First-principles data

r2SCAN gives rhombohedral Bi6UO12 in R-3, No. 148 a volume of the conventional unit cell (hexagonal axes, Z = 3) of 936.5 Å³ and a volume per atom of 16.43 Å³.

r2SCAN gives triclinic BeAl2Te3Se in P1, No. 1 a volume of the conventional unit cell (7 atoms) of 192.5 Å³.

r2SCAN gives orthorhombic Zr6Co2Ga in Immm, No. 71 a volume of the conventional unit cell (Z = 4) of 703.8 Å³.

PET-OMat-S (machine-learned potential) predicts that monoclinic CdAg2Zn in C2/m, No. 12 (remark: doubtful: it relaxed to a cell whose proportions differ from the given one's by over 8%) has a volume of the conventional unit cell of 143.6 Å³, a number of formula units Z of 2 and a volume per atom of 17.95 Å³.

PET-OMat-S (machine-learned potential) gives tetragonal Pb2ScVO6 in P4/mmm, No. 123 a volume of the conventional unit cell of 130.1 Å³, a number of atoms in the cell of 10 and a volume per atom of 13.01 Å³.

PBEsol gives orthorhombic Ti3TaAl8 in Imm2, No. 44 a volume of the conventional unit cell (Z = 2) of 374.8 Å³ and a volume per atom of 15.62 Å³.

MACE-MPA-0 (machine-learned potential) gives rhombohedral In5AlSb6 in R3, No. 146 a volume of the conventional unit cell (hexagonal axes) of 1256 Å³, a number of atoms in the cell of 36 and a volume per atom of 34.90 Å³.

PBEsol gives ZrNiAl-type LaPtSn a volume of the conventional unit cell (Z = 3) of 208.3 Å³ and a volume per atom of 23.14 Å³.

MEAM (force field) predicts that L10 FePt in P4/mmm has a volume of the conventional unit cell of 26.67 Å³, a number of formula units Z of 1 and a volume per atom of 13.34 Å³.

optB88-vdW predicts that tetragonal Zr4CoNi in I422, No. 97 has a volume of the conventional unit cell of 218.1 Å³ and a number of formula units Z of 2.

PBEsol predicts that rhombohedral Fe3Sn2 in R-3m, No. 166 has a volume of the conventional unit cell (hexagonal axes) of 463.6 Å³ and a number of formula units Z of 6.

PBE0 gives orthorhombic K2NaAlAs2 in Ibam, No. 72 a volume of the conventional unit cell of 654.2 Å³ and a number of atoms in the cell of 24.

r2SCAN+U predicts that rhombohedral Rb2Ni2C6O15 in R-3c, No. 167 has a volume of the conventional unit cell (hexagonal axes) of 2058 Å³, a number of formula units Z of 6 and a volume per atom of 13.72 Å³.

PBEsol gives tetragonal Pt2NBr in P-4m2, No. 115 a volume of the conventional unit cell (4 atoms) of 64.74 Å³.

SOGGA predicts that orthorhombic CuBSTe in I212121, No. 24 has a volume of the conventional unit cell of 270.3 Å³ and a number of formula units Z of 4.

r2SCAN+rVV10+SOC gives rhombohedral Ir2PtAl4 in R-3m, No. 166 a volume of the conventional unit cell (hexagonal axes) of 311.2 Å³ and a number of atoms in the cell of 21.

MACE-MPA-0 (machine-learned potential) predicts that cubic Fe5Co3 in Im-3m, No. 229 has a volume of the conventional unit cell of 187.2 Å³ and a number of formula units Z of 2.

MACE-MPA-0 (machine-learned potential) gives tetragonal CeSnO4 in P4/mmm, No. 123 a volume of the conventional unit cell (Z = 1) of 75.52 Å³.

CHGNet 0.3.0 (machine-learned potential) predicts that orthorhombic Sc4SnSe3 in Cmmm, No. 65 has a volume of the conventional unit cell of 351.6 Å³ and a number of atoms in the cell of 16.

PBEsol predicts that SrZnP in C2/m has a volume of the conventional unit cell of 274.3 Å³ and a number of formula units Z of 4.

r2SCAN gives cubic GdRh3C in Pm-3m, No. 221 a volume of the conventional unit cell (5 atoms) of 72.30 Å³ and a volume per atom of 14.46 Å³.

MACE-MPA-0 (machine-learned potential) gives monoclinic Ti4Si3Ge in P2/m, No. 10 (remark: doubtful) a volume of the conventional unit cell of 119.4 Å³ and a number of formula units Z of 1.

r2SCAN+rVV10 predicts that orthorhombic Ca4N2S in Cmcm, No. 63 has a volume of the conventional unit cell (Z = 4) of 524.4 Å³ and a volume per atom of 18.73 Å³.

r2SCAN predicts that orthorhombic Mg5Rh2 in Ibam, No. 72 has a volume of the conventional unit cell (28 atoms) of 495.6 Å³ and a volume per atom of 17.70 Å³.